Computed values

Ti2Si (I4/mcm)
functional: anisotropic Eliashberg theory in r2SCAN
superconducting transition temperature from anisotropic Eliashberg theory in r2SCAN, including any correction for spin-orbit coupling: 0.0 K

Ti2V3C5 (R-3m), spin-orbit: if heavy
functional: anisotropic Eliashberg theory in r2SCAN
superconducting transition temperature from anisotropic Eliashberg theory in r2SCAN, including any correction for spin-orbit coupling: 17.8 K

Y<sub>3</sub>GaN (#221)
functional: anisotropic Eliashberg theory in r2SCAN
superconducting transition temperature from anisotropic Eliashberg theory in r2SCAN, including any correction for spin-orbit coupling: 0.0 K